First-principles data

According to DFT-PBEsol, an isolated O solute atom in Hf2BN (space group #63) has an enthalpy of solution of O substituting for N of -4.37 eV, a ΔH_sol(O on N site) at saturation of 0.88 eV and an O_N defect relaxation volume ΔV_rel of 0.3 Å3.